Compound	Space group	Functional	Remark	Result
In2(CN2)3	R-3c	DFT-r2SCAN	-	magnetic moment 0.00 μB per formula unit
MnRhPtSn	F-43m	AM05	another spin order may be lower	net magnetic moment 4.36 μB/formula unit
Au2GeO3	Cmc21	DFT-r2SCAN	-	magnetic moment per formula unit 0.00 μB
CoNi3	Imm2	DFT-HSE06	doubtful: the run may have ended in a false, metastable or unconverged electronic or spin state	net moment 4.34 μB/formula unit
monoclinic TlPb2O2Br3	C2/m, #12	r²SCAN+rVV10	-	magnetic moment 0.00 μB per formula unit
monoclinic ThV2O6	C2/m, #12	DFT-r2SCAN	-	magnetic moment per formula unit 0.00 μB
triclinic Li2W4O8I3Br7	P-1, #2	DFT-r2SCAN	-	magnetic moment 0.00 μB per formula unit
orthorhombic Ca4Mn4P3	Cmcm, #63	DFT-PBE	-	net magnetic moment 0.00 μB per formula unit
orthorhombic SrCuCo2F8	Cmmm, #65	LDA (VWN)	other calculations of this phase find no net moment	net magnetic moment per formula unit 6.27 μB
tetragonal UAg2Si2	I4/mmm, #139	TASK	another spin order may be lower	total magnetic moment per formula unit 2.88 μB
tetragonal SrCuO2	P4_2/mmc, #131	r²SCAN+U	-	net magnetic moment 0.00 μB/formula unit
monoclinic PtAuTe4	P2/m, #10	r²SCAN+rVV10	-	net magnetic moment per formula unit 0.00 μB
orthorhombic Co6RhNi	Pmm2, #25	DFT-r2SCAN	another spin order may be lower	total spin moment 12.14 μB/formula unit
orthorhombic GdCrBi3	Pbcm, #57	PBE+U	another spin order may be lower	net moment per formula unit 4.23 μB
tetragonal SrLa2S2F4	I4/mmm, #139	DFT-r2SCAN	-	total magnetic moment 0.00 μB per formula unit
monoclinic Ba8AgAu2P	P2/m, #10	DFT-r2SCAN	-	total spin moment per formula unit 0.59 μB
Mn3Zn2Ga2	C2/m	DFT-HSE06	-	magnetic moment 10.49 μB per formula unit
cubic VCrMnGe	F-43m, #216	DFT-r2SCAN	doubtful	total magnetic moment 2.0 μB per formula unit
monoclinic AgCrP2Se6	C2, #5	r²SCAN+rVV10	-	total magnetic moment per formula unit 3.0 μB
hexagonal La3NiAlS7	P6_3, #173	DFT-r2SCAN	-	total spin moment 0.00 μB/formula unit
monoclinic GaSn3As5	Cm, #8	r²SCAN+rVV10	-	total spin moment per formula unit 0.00 μB
cubic Sr3BiN	Pm-3m, #221	DFT-r2SCAN	-	magnetic moment per formula unit 0.00 μB
hollandite-type KRu4O8	-	DFT-r2SCAN	-	total magnetic moment per formula unit 0.00 μB
orthorhombic Li2In2SiSe4	Ibam, #72	r²SCAN+rVV10	-	net magnetic moment per formula unit 0.00 μB